Computed values

Task: estimate the r2SCAN result for Hg3Ga2Sn6I14Br2Cl8 (space group P-1).
Answer: volume of the unit cell (Z = 1) 1385 Å³

Q: What does PET-OMat-S (machine-learned potential) give for cubic BAs?
A: The volume of the unit cell is 111.9 Å³, the number of atoms in the cell is 8 and the volume per atom is 13.98 Å³.

Task: estimate the PBEsol result for K2Ge2H4ICl (space group #6).
Answer: volume of the unit cell (10 atoms) 226.0 Å³

Q: What does MACE-MPA-0+D3(BJ) (machine-learned potential) give for Cd2AlIn3O8 (space group R-3m)?
A: The volume of the unit cell (hexagonal axes, 42 atoms) is 555.3 Å³.

Q: What does SG4 give for Rb4CdZnSn2 (space group #12)?
A: The volume of the unit cell (16 atoms) is 631.1 Å³ and the volume per atom is 39.44 Å³.

Task: estimate the r2SCAN result for AuPb2 (space group I4/mcm).
Answer: volume of the unit cell 314.4 Å³, number of formula units Z 4 and volume per atom 26.20 Å³

Q: What does r²SCAN+D3(BJ) give for Li4CuNBrCl (space group #44)?
A: The volume of the unit cell is 253.7 Å³ and the number of atoms in the cell is 16.

Q: What does r²SCAN-L give for TiTa2Si2 (space group #127)?
A: The volume of the unit cell (10 atoms) is 153.9 Å³.

Task: estimate the MACE-MPA-0+D3(BJ) (machine-learned potential) result for C18H10Cl2O2S2 (space group #2).
Answer: volume of the unit cell 400.4 Å³, number of formula units Z 1 and volume per atom 11.78 Å³

Q: What does rev-vdW-DF2 give for PbHfCSn (space group #156)?
A: The volume of the unit cell is 271.6 Å³ and the number of formula units Z is 3.

Task: estimate the r2SCAN result for WPd2Pt2 (space group R-3m).
Answer: volume of the unit cell (hexagonal axes) 458.1 Å³ and number of atoms in the cell 30

Q: What does PBEsol give for Y4Pb5Ge (space group #12)?
A: The volume of the unit cell (Z = 2) is 546.7 Å³.

Task: estimate the PBE result for InS (space group #186).
Answer: volume of the unit cell (Z = 2) 116.5 Å³

Task: estimate the GFN1-xTB (tight binding) result for AlGa3P2As2 (space group #8).
Answer: volume of the unit cell 363.4 Å³ and number of formula units Z 2

Q: What does PBE+D3 give for Al2SbAs (space group #115)?
A: The volume of the unit cell is 105.2 Å³ and the number of atoms in the cell is 4.

Task: estimate the PBEsol result for In2Al2PBi3 (space group #115).
Answer: volume of the unit cell (8 atoms) 252.6 Å³

Q: What does r2SCAN give for BaNi2As2 (space group #15)?
A: The volume of the unit cell (Z = 4) is 399.0 Å³.

Q: What does SCAN+rVV10 give for Ir7Ni (space group #225)?
A: The volume of the unit cell is 424.8 Å³ and the number of atoms in the cell is 32.

Q: What does r²SCAN+rVV10 give for CoAl6Ge2 (space group #189)?
A: The volume of the unit cell is 140.8 Å³ and the number of atoms in the cell is 9.

Q: What does PBE give for HfSnSi2O8 (space group #119)?
A: The volume of the unit cell is 264.4 Å³, the number of atoms in the cell is 24 and the volume per atom is 11.02 Å³.

Q: What does r2SCAN give for Na2PdTeSe (space group #36)?
A: The volume of the unit cell (Z = 4) is 496.4 Å³.

Task: estimate the r2SCAN result for KInI2 (space group #123).
Answer: volume of the unit cell (4 atoms) 173.8 Å³

Q: What does SevenNet-l3i5 (machine-learned potential) give for Zn2SeTe (space group P-4m2)?
A: The volume of the unit cell is 106.1 Å³ and the number of atoms in the cell is 4.

Task: estimate the r2SCAN result for PmMg9Cd6Bi11 (space group #1).
Answer: volume of the unit cell 857.0 Å³, number of formula units Z 1 and volume per atom 31.74 Å³

Q: What does r2SCAN give for Na2OsTaO6 (space group #14)?
A: The volume of the unit cell (Z = 2) is 227.6 Å³.

Q: What does r2SCAN give for ErPtP (space group F-43m) (remark: doubtful: the run may have ended in a false, metastable or unconverged electronic or spin state)?
A: The volume of the unit cell (Z = 4) is 244.0 Å³.

Q: What does PET-MAD-S 1.6 (machine-learned potential) give for Ti4AlC2S (space group #187)?
A: The volume of the unit cell (Z = 1) is 105.6 Å³.

Task: estimate the r2SCAN result for LaPtO3 (space group P21/c).
Answer: volume of the unit cell 271.6 Å³, number of formula units Z 4 and volume per atom 13.58 Å³

Task: estimate the r2SCAN result for AgGaAl (space group #12).
Answer: volume of the unit cell (Z = 4) 207.7 Å³

Q: What does r²SCAN+D4 give for ScOF (space group #59)?
A: The volume of the unit cell is 69.48 Å³ and the number of atoms in the cell is 6.

Q: What does optB86b-vdW give for YAgAu2 (space group #123)?
A: The volume of the unit cell (Z = 1) is 80.50 Å³ and the volume per atom is 20.13 Å³.

Task: estimate the HSEsol result for CaB2C2 (space group #140).
Answer: volume of the unit cell 206.6 Å³ and number of atoms in the cell 20